Simulation summary

Task: estimate the PET-OMAD-S (machine-learned potential) result for Tl3BrI2 (P4/mmm).
Answer: cell volume 200.8 Å³ and number of formula units Z 1

Q: What does r2SCAN give for LuAlSnO5 (Pbam)?
A: The conventional cell volume (32 atoms) is 363.8 Å³.

Q: What does PET-MAD-S 1.6 (machine-learned potential) give for ordered Sn0.5Ge0.5AlP2 (Fmm2)?
A: The conventional cell volume (32 atoms) is 684.9 Å³ and the volume per atom is 21.40 Å³.

Task: estimate the PBE result for Sc2SiGeO7 (Cm).
Answer: cell volume (22 atoms) 270.5 Å³

Task: estimate the HISS result for In5P2As2Sb (R3m).
Answer: volume of the conventional unit cell (hexagonal axes) 838.3 Å³ and number of formula units Z 3

Task: estimate the revPBE+D3 result for monoclinic CaSi2O5.
Answer: volume of the conventional unit cell (32 atoms) 323.2 Å³ and volume per atom 10.10 Å³

Task: estimate the rev-vdW-DF2 result for TiSc2N (Immm).
Answer: unit cell volume 133.7 Å³ and number of atoms in the cell 8

Q: What does SevenNet-l3i5 (machine-learned potential) give for dipotassium hexachlorotungstate (K2WCl6) (Fm-3m)?
A: The volume of the unit cell (Z = 4) is 1021 Å³.

Q: What does MACE-MPA-0 (machine-learned potential) give for Ti2WRu (P4/mmm)?
A: The conventional cell volume is 61.03 Å³ and the number of formula units Z is 1.

Task: estimate the r2SCAN result for WBa3As4 (P-42_1c).
Answer: cell volume V (16 atoms) 519.8 Å³

Q: What does GFN1-xTB (tight binding) give for 3R-MoS2 (R3m) (remark: doubtful: it relaxed to a cell whose proportions differ from the given one's by over 8%)?
A: The conventional cell volume (hexagonal axes) is 160.1 Å³ and the number of atoms in the cell is 9.

Task: estimate the HSE06 result for IrMg2Si2 (P4/mbm).
Answer: volume of the conventional unit cell 160.1 Å³ and number of formula units Z 2